Simulation summary

LaNi2B2C in I4/mmm, tetragonal was studied in r2SCAN, where its percent change of axes for 1 percent of volume (a) equals 0.31 and its percent change of axes for 1 percent of volume (c) equals 0.38.
Within r2SCAN, Ga8O5(BO4)(BO3)3 in Cm, monoclinic is found to have a largest shear thickness coupling k2 of 1.0 %, a largest clamped film e31f of 0.28 C/m² and a largest harvesting figure of 1.1 GPa.